DFT results

Compound & Space group & Functional & Cell volume V (Z = 2) [Å³] \\
\hline
K$_2$Li$_2$TiSe$_4$ & C2/m, no. 12 & r2SCAN & 417.9 \\